Calculated properties

[r²SCANh] Ba1 Li1 Sb1 (P6₃/mmc): cell volume V = 192.8 Å³, number of atoms in the cell = 6, volume per atom = 32.13 Å³
[SevenNet-l3i5 (machine-learned potential)] CsTlI3 (Pm-3m): cell volume V = 246.4 Å³, number of formula units Z = 1
[EAM (force field)] Ag2 Cu3 (C2/m): cell volume V = 144.3 Å³, number of formula units Z = 2
[r²SCAN+rVV10] Ge1 H1 La1 Zn1 (P3m1): cell volume V (Z = 1) = 69.12 Å³
[MACE-MPA-0 (machine-learned potential)] Cd1 Na2 Sn1 Te4 (I4̄): cell volume V = 629.8 Å³, number of atoms in the cell = 16, volume per atom = 39.36 Å³
[GGA-PBEsol] As1 Bi3 La4 O4 Ti2 Zn2 (Fmm2): cell volume V (64 atoms) = 1336 Å³
[PET-OMAD-S (machine-learned potential)] C3 Ge3 Hf1 Pb5 (P3m1): cell volume V = 268.3 Å³, number of formula units Z = 1
[r²SCAN] Co1 Sb2 Sc6 (P6̄2m): cell volume V (Z = 1) = 197.3 Å³
[r²SCAN] rammelsbergite (NiAs2) (Pnnm): cell volume V = 97.46 Å³, number of formula units Z = 2
[r²SCAN] Au12 Bi3 Sb1 (Fmm2): cell volume V (64 atoms) = 1334 Å³, volume per atom = 20.84 Å³
[r²SCAN+rVV10] Ag1 Ga3 Hg1 Sb4 (P4̄3m): cell volume V = 255.7 Å³, number of atoms in the cell = 9
[SevenNet-0+D3(BJ) (machine-learned potential)] C₈H₁₈N₂O₄ (C2/m): cell volume V (64 atoms) = 512.1 Å³
[PET-OMat-S (machine-learned potential)] BaSr (P-6m2): cell volume V = 118.0 Å³, number of atoms in the cell = 2
[PET-OMat-S (machine-learned potential)] Al2 As1 Ga1 N2 (I4̄m2): cell volume V = 173.4 Å³, number of formula units Z = 2
[PET-MAD-S 1.6 (machine-learned potential)] silver indium diselenide (Fd3̄m): cell volume V (64 atoms) = 1434 Å³, volume per atom = 22.41 Å³
[SevenNet-0 (machine-learned potential)] FeCoAl2 (P4/mmm): cell volume V = 46.83 Å³, number of atoms in the cell = 4